At the SevenNet-l3i5+D3(BJ) (machine-learned potential) level, LaFBrI in R3m (remark: without LO-TO splitting) shows a highest zone-center phonon frequency of 261 cm-1. At the MACE-MPA-0 (machine-learned potential) level, Nb4Al2BC in P312 (remark: without LO-TO splitting) shows a highest zone-center phonon frequency of 606 cm-1. According to r²SCAN, In3Ga2P2Bi3 in C2 (remark: without LO-TO splitting) has a highest zone-center phonon frequency of 323 cm-1. According to PET-OMat-S (machine-learned potential), Ti2TaAl9 in Fmmm (remark: without LO-TO splitting) has a highest zone-center phonon frequency of 367 cm-1.